compound; space group; case; functional; result
InCu2Sr2; Cmmm; -; r2SCAN; "field gradient Vzz (Sr) -2.35 ×10²¹ V/m²; field gradient's asymmetry (Sr) 0.50; quadrupole coupling size (Sr) 17.3 MHz; highest NQR line (Sr) 2.83 MHz; field gradient Vzz (Cu) 5.13 ×10²¹ V/m²; field gradient's asymmetry (Cu) 0.24"
TiK2Si6O15; Cc; -; r2SCAN; "electrons per atom (filled shells, K 3p) 6.0; band centre from the valence band top (filled shells, K 3p) -11.31 eV; electrons per atom (filled shells, Ti 3d) 1.9; band centre from the valence band top (filled shells, Ti 3d) -3.13 eV; electrons per atom (filled shells, Si 3p) 0.9; band centre from the valence band top (filled shells, Si 3p) -4.76 eV"
Sc3AsTe3; P6_3/m; at 300 K; r²SCAN+rVV10; "frequency below which heat is carried (50%) 36 cm-1; frequency below which heat is carried (90%) 101 cm-1"
In5CuS8; F-43m; at 300 K; r2SCAN; "median free path (heat carriers) 68 nm; median speed (heat carriers) 2.2 km/s; median lifetime (heat carriers) 24 ps"